DFT results

According to HSE06, K3ScCl6 [R-3] has a lowest optical phonon frequency at Γ (imaginary shown as negative) of 54.02 1/cm.

At the r²SCAN+rVV10 level, the Ir(001)/AlN(11−20) interface (remark: this method failed its lab check) shows a reversible work per unit area to separate the interface into two free surfaces of 3.09 J/m², an effective work of adhesion min(W_sep, 2γ_metal) of 3.09 J/m² and a Young's contact angle of 97 deg.

At the r²SCAN level, a (01-1)-oriented surface of CuCr2O6 [P-1] (outermost layer O, subsurface Cr) shows a calculated energy gap at the surface of 0.00 eV.

According to r²SCAN, MgGa2Se2S2 [C2] (remark: doubtful) has a hole effective mass mh* harmonically averaged over directions of 0.604 m0.